Simulation summary

| Compound | Symmetry | Functional | Result |
|---|---|---|---|
| Nb3CAs | Cmcm | DFT (r2SCAN) | C44 46.4 GPa; C55 122 GPa; C66 142 GPa |
| C₁₁H₁₄N₄O₉Zn | P1̄, triclinic | r²SCAN+rVV10 | N 2p PDOS per atom integrated over occupied states 3.8; occupied N 2p band centre relative to the VBM -5.23 eV; H 1s PDOS per atom integrated over occupied states 0.5; occupied H 1s band centre relative to the VBM -7.31 eV |
| RhPd₂Al₄ | Cmmm, orthorhombic | DFT (r2SCAN) | DOS(E_F) 0.28 per eV per atom |
| ordered Hg₀.₅Cd₀.₅Se | P3m1, trigonal | r²SCAN+rVV10 | average phonon frequency of the Hg atoms 58 1/cm; average phonon frequency of the Cd atoms 98 1/cm; average phonon frequency of the Se atoms 146 1/cm |